{"formula": "MnSn₄TeSe₄", "sg": "I4/m, No. 87", "xc": "MACE-MPA-0 (machine-learned potential)", "unit cell volume [Å³]": 545.6, "number of atoms in the cell": 20, "volume per atom [Å³]": 27.28}
{"formula": "In5BiSe", "sg": "P-1", "xc": "r2SCAN meta-GGA", "unit cell volume [Å³]": 786.0, "number of atoms in the cell": 28}
{"formula": "SnPt₂S₆", "sg": "P-3m1, No. 164", "xc": "PBE+D3(BJ)", "unit cell volume (Z = 1) [Å³]": 172.3}
{"formula": "SiGe", "sg": "Imm2, No. 44", "xc": "r2SCAN meta-GGA", "unit cell volume [Å³]": 256.8, "number of formula units Z": 6}
{"formula": "Nb₂Ni", "sg": "P4/nmm, No. 129", "xc": "r2SCAN meta-GGA", "unit cell volume (6 atoms) [Å³]": 93.22}
{"formula": "Pt2Sn3", "sg": "P63/mmc", "xc": "MACE-MPA-0 (machine-learned potential)", "unit cell volume [Å³]": 221.8, "number of atoms in the cell": 10}
{"formula": "SnPb₂SiO₈", "sg": "Cmmm, No. 65", "xc": "DFT (PBEsol)", "unit cell volume [Å³]": 286.6, "number of formula units Z": 2, "volume per atom [Å³]": 11.94}
{"formula": "InSbSeTe₂", "sg": "R3m, No. 160", "xc": "vdW-DF-C09", "unit cell volume (hexagonal axes) [Å³]": 446.9, "number of formula units Z": 3, "volume per atom [Å³]": 29.79}
{"formula": "Au₅In", "sg": "P-6m2, No. 187", "xc": "r²SCAN+SOC", "unit cell volume [Å³]": 109.1, "number of atoms in the cell": 6}
{"formula": "Cs₅AgO₂Te", "sg": "P4/mmm, No. 123", "xc": "r2SCAN meta-GGA", "unit cell volume [Å³]": 353.0, "number of formula units Z": 1}
{"formula": "MgPtPdAl", "sg": "F-43m, No. 216", "xc": "HSEsol", "unit cell volume [Å³]": 232.2, "number of formula units Z": 4}
{"formula": "Hg₃W₇P₂S₁₂", "sg": "P-6, No. 174", "xc": "HSE06 hybrid DFT", "unit cell volume (Z = 1) [Å³]": 814.6}
{"formula": "CoIrNi₂CuAl₅", "sg": "Pm, No. 6", "xc": "DFT (PBEsol)", "unit cell volume [Å³]": 122.3, "number of formula units Z": 1, "volume per atom [Å³]": 12.23}
{"formula": "Y₃Pt₂Cd₄", "sg": "C2/m, No. 12", "xc": "r2SCAN meta-GGA", "unit cell volume (Z = 2) [Å³]": 414.4}
{"formula": "Zn₃CSe", "sg": "Pmmm, No. 47", "xc": "DFT-LDA", "unit cell volume (Z = 1) [Å³]": 76.09}
{"formula": "BeCu₂Br₃Cl", "sg": "Cm, No. 8", "xc": "DFT (PBEsol)", "unit cell volume [Å³]": 308.5, "number of formula units Z": 2}
{"formula": "Sc₅Zr₄N₁₀", "sg": "C2/m, No. 12", "xc": "r2SCAN meta-GGA", "unit cell volume [Å³]": 461.7, "number of formula units Z": 2}
{"formula": "InAlAsSb", "sg": "P2221", "xc": "MACE-MPA-0 (machine-learned potential)", "unit cell volume [Å³]": 235.7, "number of atoms in the cell": 8}
{"formula": "discandium carbide", "sg": "P-3m1, No. 164", "xc": "r2SCAN meta-GGA", "unit cell volume [Å³]": 54.13, "number of formula units Z": 1}
{"formula": "Cr₃Re₂", "sg": "I4/mmm, No. 139", "xc": "DFT (PBE)", "unit cell volume [Å³]": 129.5, "number of atoms in the cell": 10}
{"formula": "Hf₃Mo₃BeAs₂", "sg": "P-62m, No. 189", "xc": "r2SCAN meta-GGA", "unit cell volume (Z = 1) [Å³]": 146.4}
{"formula": "h-ScMnO₃", "xc": "PBE+U", "unit cell volume (30 atoms) [Å³]": 342.0}
{"formula": "Ge₃Si₂", "sg": "R3m, No. 160", "xc": "GFN1-xTB (tight binding)", "unit cell volume (hexagonal axes) [Å³]": 699.4, "number of formula units Z": 6}
{"formula": "Mg2ZrTiPt4Bi4", "sg": "I-4", "xc": "r2SCAN meta-GGA", "unit cell volume (24 atoms) [Å³]": 535.9}